Computed values

AgAlSe2 (silver aluminum selenide) (space group P-4m2, No. 115), holes | HSE06 + spin-orbit coupling | Seebeck coefficient (1e+18 cm⁻³ doping, 600 K): 707 μV K⁻¹ | Seebeck coefficient (1e+19 cm⁻³ doping, 600 K): 510 μV K⁻¹ | Seebeck coefficient (1e+20 cm⁻³ doping, 600 K): 323 μV K⁻¹ | Seebeck coefficient (1e+21 cm⁻³ doping, 600 K): 161 μV K⁻¹
Sr2CdWO6 (space group P21/c), holes | r2SCAN + spin-orbit coupling | Seebeck coefficient (1e+18 cm⁻³ doping, 600 K): 813 μV K⁻¹ | Seebeck coefficient (1e+19 cm⁻³ doping, 600 K): 615 μV K⁻¹ | Seebeck coefficient (1e+20 cm⁻³ doping, 600 K): 418 μV K⁻¹ | Seebeck coefficient (1e+21 cm⁻³ doping, 600 K): 225 μV K⁻¹
NH4BePO4 (space group Pna21), holes | r2SCAN + spin-orbit coupling | Seebeck coefficient (1e+18 cm⁻³ doping, 600 K): 764 μV K⁻¹ | Seebeck coefficient (1e+19 cm⁻³ doping, 600 K): 566 μV K⁻¹ | Seebeck coefficient (1e+20 cm⁻³ doping, 600 K): 368 μV K⁻¹ | Seebeck coefficient (1e+21 cm⁻³ doping, 600 K): 174 μV K⁻¹
InAs3O9 (space group Cc, No. 9), holes | HSE06 + spin-orbit coupling | Seebeck coefficient (1e+18 cm⁻³ doping, 600 K): 736 μV K⁻¹ | Seebeck coefficient (1e+19 cm⁻³ doping, 600 K): 538 μV K⁻¹ | Seebeck coefficient (1e+20 cm⁻³ doping, 600 K): 340 μV K⁻¹ | Seebeck coefficient (1e+21 cm⁻³ doping, 600 K): 148 μV K⁻¹
Ca3Sn2O7 (space group Cmc21, No. 36), electrons | r2SCAN + spin-orbit coupling | Seebeck coefficient (1e+18 cm⁻³ doping, 600 K): -482 μV K⁻¹ | Seebeck coefficient (1e+19 cm⁻³ doping, 600 K): -287 μV K⁻¹ | Seebeck coefficient (1e+20 cm⁻³ doping, 600 K): -117 μV K⁻¹
V2MoO8 (space group Cmm2, No. 35), electrons | r2SCAN + spin-orbit coupling (remark: The undoped crystal's own electrons and holes change the coefficient by 10 μV/K or more up to 10¹⁸ per cm³ at 900 K, and the second set's often at heavier doping and lower temperature too. Those values hang on the gap, and on giving electrons and holes the same relaxation time. r2SCAN usually makes a gap too narrow. HSE06 gives these bands a gap of 2.12 eV) | Seebeck coefficient (1e+18 cm⁻³ doping, 600 K): -677 μV K⁻¹ | Seebeck coefficient (1e+19 cm⁻³ doping, 600 K): -479 μV K⁻¹ | Seebeck coefficient (1e+20 cm⁻³ doping, 600 K): -286 μV K⁻¹ | Seebeck coefficient (1e+21 cm⁻³ doping, 600 K): -119 μV K⁻¹
rhombohedral perovskite lanthanum gallate, holes | HSE06 + spin-orbit coupling | Seebeck coefficient (1e+18 cm⁻³ doping, 600 K): 829 μV K⁻¹ | Seebeck coefficient (1e+19 cm⁻³ doping, 600 K): 631 μV K⁻¹ | Seebeck coefficient (1e+20 cm⁻³ doping, 600 K): 433 μV K⁻¹ | Seebeck coefficient (1e+21 cm⁻³ doping, 600 K): 238 μV K⁻¹
Ca4AsPO (space group I4mm, No. 107), electrons | HSE06 + spin-orbit coupling | Seebeck coefficient (1e+18 cm⁻³ doping, 600 K): -456 μV K⁻¹ | Seebeck coefficient (1e+19 cm⁻³ doping, 600 K): -262 μV K⁻¹ | Seebeck coefficient (1e+20 cm⁻³ doping, 600 K): -102 μV K⁻¹
bodieite (Bi2(SO4)(TeO3)2), holes | r2SCAN + spin-orbit coupling (remark: The holes are so heavy that they may hop rather than move in bands, which the calculation assumes) | Seebeck coefficient (1e+18 cm⁻³ doping, 600 K): 808 μV K⁻¹ | Seebeck coefficient (1e+19 cm⁻³ doping, 600 K): 610 μV K⁻¹ | Seebeck coefficient (1e+20 cm⁻³ doping, 600 K): 412 μV K⁻¹ | Seebeck coefficient (1e+21 cm⁻³ doping, 600 K): 222 μV K⁻¹
NaNbS2 (space group P63/mmc, No. 194), electrons | HSE06 + spin-orbit coupling | Seebeck coefficient (1e+18 cm⁻³ doping, 600 K): -683 μV K⁻¹ | Seebeck coefficient (1e+19 cm⁻³ doping, 600 K): -485 μV K⁻¹ | Seebeck coefficient (1e+20 cm⁻³ doping, 600 K): -291 μV K⁻¹ | Seebeck coefficient (1e+21 cm⁻³ doping, 600 K): -119 μV K⁻¹
Sn2GeF6 (space group P-1), holes | r2SCAN + spin-orbit coupling | Seebeck coefficient (1e+18 cm⁻³ doping, 600 K): 712 μV K⁻¹ | Seebeck coefficient (1e+19 cm⁻³ doping, 600 K): 513 μV K⁻¹ | Seebeck coefficient (1e+20 cm⁻³ doping, 600 K): 315 μV K⁻¹ | Seebeck coefficient (1e+21 cm⁻³ doping, 600 K): 122 μV K⁻¹
BaSrCaSeO6 (space group F-43m, No. 216), electrons | r2SCAN + spin-orbit coupling | Seebeck coefficient (1e+18 cm⁻³ doping, 600 K): -515 μV K⁻¹ | Seebeck coefficient (1e+19 cm⁻³ doping, 600 K): -320 μV K⁻¹ | Seebeck coefficient (1e+20 cm⁻³ doping, 600 K): -151 μV K⁻¹ | Seebeck coefficient (1e+21 cm⁻³ doping, 600 K): -90 μV K⁻¹
BaAu2S2 (space group I41/amd), electrons | r2SCAN + spin-orbit coupling | Seebeck coefficient (1e+18 cm⁻³ doping, 600 K): -559 μV K⁻¹ | Seebeck coefficient (1e+19 cm⁻³ doping, 600 K): -362 μV K⁻¹ | Seebeck coefficient (1e+20 cm⁻³ doping, 600 K): -176 μV K⁻¹ | Seebeck coefficient (1e+21 cm⁻³ doping, 600 K): -56 μV K⁻¹
LiSi2N3 (space group Cmc21), electrons | HSE06 + spin-orbit coupling | Seebeck coefficient (1e+18 cm⁻³ doping, 600 K): -671 μV K⁻¹ | Seebeck coefficient (1e+19 cm⁻³ doping, 600 K): -475 μV K⁻¹ | Seebeck coefficient (1e+20 cm⁻³ doping, 600 K): -296 μV K⁻¹ | Seebeck coefficient (1e+21 cm⁻³ doping, 600 K): -158 μV K⁻¹
CdAlSbS (space group R3m, No. 160), electrons | r2SCAN + spin-orbit coupling (remark: The undoped crystal's own electrons and holes change the coefficient by 10 μV/K or more up to 10¹⁸ per cm³ at 900 K, and the second set's often at heavier doping and lower temperature too. Those values hang on the gap, and on giving electrons and holes the same relaxation time. r2SCAN usually makes a gap too narrow. HSE06 gives these bands a gap of 0.83 eV) | Seebeck coefficient (1e+18 cm⁻³ doping, 600 K): -359 μV K⁻¹ | Seebeck coefficient (1e+19 cm⁻³ doping, 600 K): -182 μV K⁻¹ | Seebeck coefficient (1e+20 cm⁻³ doping, 600 K): -61 μV K⁻¹
ZnIn2Te4 (space group I-4), electrons | HSE06 + spin-orbit coupling | Seebeck coefficient (1e+18 cm⁻³ doping, 600 K): -440 μV K⁻¹ | Seebeck coefficient (1e+19 cm⁻³ doping, 600 K): -269 μV K⁻¹ | Seebeck coefficient (1e+20 cm⁻³ doping, 600 K): -160 μV K⁻¹ | Seebeck coefficient (1e+21 cm⁻³ doping, 600 K): -79 μV K⁻¹
TlSbP2S6 (space group P21, No. 4), electrons | HSE06 + spin-orbit coupling | Seebeck coefficient (1e+18 cm⁻³ doping, 600 K): -664 μV K⁻¹ | Seebeck coefficient (1e+19 cm⁻³ doping, 600 K): -467 μV K⁻¹ | Seebeck coefficient (1e+20 cm⁻³ doping, 600 K): -276 μV K⁻¹ | Seebeck coefficient (1e+21 cm⁻³ doping, 600 K): -111 μV K⁻¹
TlMo3Te3 (space group P63/m, No. 176), electrons | r2SCAN + spin-orbit coupling (remark: The undoped crystal's own electrons and holes change the coefficient by 10 μV/K or more up to 10²⁰ per cm³ at 300 K, up to 10²¹ at 600 K and up to 10²¹ at 900 K, and the second set's often at heavier doping and lower temperature too. Those values, of which some even have their sign reversed, hang on the overlap, and on giving electrons and holes the same relaxation time. r2SCAN can close a real gap. HSE06 gives these bands no gap) | Seebeck coefficient (1e+18 cm⁻³ doping, 600 K): 7 μV K⁻¹ | Seebeck coefficient (1e+19 cm⁻³ doping, 600 K): 6 μV K⁻¹ | Seebeck coefficient (1e+20 cm⁻³ doping, 600 K): 1 μV K⁻¹ | Seebeck coefficient (1e+21 cm⁻³ doping, 600 K): -18 μV K⁻¹
LiBa2GaS4 (space group P21/m, No. 11), holes | HSE06 + spin-orbit coupling | Seebeck coefficient (1e+18 cm⁻³ doping, 600 K): 625 μV K⁻¹ | Seebeck coefficient (1e+19 cm⁻³ doping, 600 K): 427 μV K⁻¹ | Seebeck coefficient (1e+20 cm⁻³ doping, 600 K): 234 μV K⁻¹ | Seebeck coefficient (1e+21 cm⁻³ doping, 600 K): 73 μV K⁻¹
LaCuSi (space group P63/mmc), electrons | r2SCAN + spin-orbit coupling (remark: The undoped crystal's own electrons and holes change the coefficient by 10 μV/K or more up to 10²¹ per cm³ at 300 K, up to 10²¹ at 600 K and up to 10²¹ at 900 K, and the second set's often at heavier doping and lower temperature too. Those values hang on the overlap, and on giving electrons and holes the same relaxation time. r2SCAN can close a real gap. HSE06 gives these bands no gap) | Seebeck coefficient (1e+20 cm⁻³ doping, 600 K): -17 μV K⁻¹ | Seebeck coefficient (1e+21 cm⁻³ doping, 600 K): -21 μV K⁻¹
Rb2AgTaS4 (space group Fddd, No. 70), holes | r2SCAN + spin-orbit coupling | Seebeck coefficient (1e+18 cm⁻³ doping, 600 K): 734 μV K⁻¹ | Seebeck coefficient (1e+19 cm⁻³ doping, 600 K): 536 μV K⁻¹ | Seebeck coefficient (1e+20 cm⁻³ doping, 600 K): 339 μV K⁻¹ | Seebeck coefficient (1e+21 cm⁻³ doping, 600 K): 156 μV K⁻¹
BaSrZn2F8 (space group I-4), electrons | HSE06 + spin-orbit coupling | Seebeck coefficient (1e+18 cm⁻³ doping, 600 K): -507 μV K⁻¹ | Seebeck coefficient (1e+19 cm⁻³ doping, 600 K): -311 μV K⁻¹ | Seebeck coefficient (1e+20 cm⁻³ doping, 600 K): -133 μV K⁻¹
GeO (germanium monoxide) (space group Pmn21, No. 31), holes | r2SCAN + spin-orbit coupling | Seebeck coefficient (1e+18 cm⁻³ doping, 600 K): 569 μV K⁻¹ | Seebeck coefficient (1e+19 cm⁻³ doping, 600 K): 372 μV K⁻¹ | Seebeck coefficient (1e+20 cm⁻³ doping, 600 K): 186 μV K⁻¹ | Seebeck coefficient (1e+21 cm⁻³ doping, 600 K): 59 μV K⁻¹
Sr2CaMoO6 (space group Fm-3m), electrons | HSE06 + spin-orbit coupling | Seebeck coefficient (1e+18 cm⁻³ doping, 600 K): -715 μV K⁻¹ | Seebeck coefficient (1e+19 cm⁻³ doping, 600 K): -517 μV K⁻¹ | Seebeck coefficient (1e+20 cm⁻³ doping, 600 K): -321 μV K⁻¹ | Seebeck coefficient (1e+21 cm⁻³ doping, 600 K): -143 μV K⁻¹
Zn2Si2As3P (space group C2), holes | HSE06 + spin-orbit coupling | Seebeck coefficient (1e+18 cm⁻³ doping, 600 K): 560 μV K⁻¹ | Seebeck coefficient (1e+19 cm⁻³ doping, 600 K): 367 μV K⁻¹ | Seebeck coefficient (1e+20 cm⁻³ doping, 600 K): 202 μV K⁻¹ | Seebeck coefficient (1e+21 cm⁻³ doping, 600 K): 88 μV K⁻¹
Mg3Al14O24 (space group Cm, No. 8), electrons | HSE06 + spin-orbit coupling | Seebeck coefficient (1e+18 cm⁻³ doping, 600 K): -463 μV K⁻¹ | Seebeck coefficient (1e+19 cm⁻³ doping, 600 K): -269 μV K⁻¹ | Seebeck coefficient (1e+20 cm⁻³ doping, 600 K): -103 μV K⁻¹
Ge2As2Se5 (space group P-3m1), holes | HSE06 + spin-orbit coupling | Seebeck coefficient (1e+18 cm⁻³ doping, 600 K): 585 μV K⁻¹ | Seebeck coefficient (1e+19 cm⁻³ doping, 600 K): 417 μV K⁻¹ | Seebeck coefficient (1e+20 cm⁻³ doping, 600 K): 231 μV K⁻¹ | Seebeck coefficient (1e+21 cm⁻³ doping, 600 K): 98 μV K⁻¹
BaAl2O4 (barium aluminate) (space group Ama2, No. 40), holes | r2SCAN + spin-orbit coupling | Seebeck coefficient (1e+18 cm⁻³ doping, 600 K): 717 μV K⁻¹ | Seebeck coefficient (1e+19 cm⁻³ doping, 600 K): 519 μV K⁻¹ | Seebeck coefficient (1e+20 cm⁻³ doping, 600 K): 325 μV K⁻¹ | Seebeck coefficient (1e+21 cm⁻³ doping, 600 K): 158 μV K⁻¹
HgCd3S4 (space group Pmn21, No. 31), electrons | HSE06 + spin-orbit coupling | Seebeck coefficient (1e+18 cm⁻³ doping, 600 K): -346 μV K⁻¹ | Seebeck coefficient (1e+19 cm⁻³ doping, 600 K): -164 μV K⁻¹ | Seebeck coefficient (1e+20 cm⁻³ doping, 600 K): -51 μV K⁻¹
ScVO4 (scandium vanadate) (space group P2/c, No. 13), holes | HSE06 + spin-orbit coupling | Seebeck coefficient (1e+18 cm⁻³ doping, 600 K): 709 μV K⁻¹ | Seebeck coefficient (1e+19 cm⁻³ doping, 600 K): 511 μV K⁻¹ | Seebeck coefficient (1e+20 cm⁻³ doping, 600 K): 315 μV K⁻¹ | Seebeck coefficient (1e+21 cm⁻³ doping, 600 K): 138 μV K⁻¹
Cs2Al2O(PO4)2 (space group P-1, No. 2), holes | r2SCAN + spin-orbit coupling (remark: The holes are so heavy that they may hop rather than move in bands, which the calculation assumes) | Seebeck coefficient (1e+18 cm⁻³ doping, 600 K): 817 μV K⁻¹ | Seebeck coefficient (1e+19 cm⁻³ doping, 600 K): 619 μV K⁻¹ | Seebeck coefficient (1e+20 cm⁻³ doping, 600 K): 420 μV K⁻¹ | Seebeck coefficient (1e+21 cm⁻³ doping, 600 K): 223 μV K⁻¹
AgIn5Te8 (space group P-42m, No. 111), electrons | r2SCAN + spin-orbit coupling (remark: The undoped crystal's own electrons and holes change the coefficient by 10 μV/K or more up to 10¹⁸ per cm³ at 900 K, and the second set's often at heavier doping and lower temperature too. Those values hang on the gap, and on giving electrons and holes the same relaxation time. r2SCAN usually makes a gap too narrow. HSE06 gives these bands a gap of 0.90 eV) | Seebeck coefficient (1e+18 cm⁻³ doping, 600 K): -396 μV K⁻¹ | Seebeck coefficient (1e+19 cm⁻³ doping, 600 K): -232 μV K⁻¹ | Seebeck coefficient (1e+20 cm⁻³ doping, 600 K): -131 μV K⁻¹ | Seebeck coefficient (1e+21 cm⁻³ doping, 600 K): -68 μV K⁻¹